Computed values

r²SCAN run on NbPt₂Cu (space group P4/mmm, tetragonal) finished: calculated Eg (with SOC) = 0.00 eV
r²SCAN run on Co₂Ga₂Sn (space group P3̄m1, trigonal) finished: calculated Eg (with SOC) = 0.00 eV
r²SCAN run on Hf₄IrPd (space group P4/mcc, tetragonal) finished: calculated Eg (with SOC) = 0.00 eV
HSE06 run on CuBS₁.₅Se₀.₅ (space group I4̄2d, tetragonal), substitutionally disordered alloy finished: calculated Eg (with SOC) = 2.53 eV, calculated bowing constant of the band gap = 0.68 eV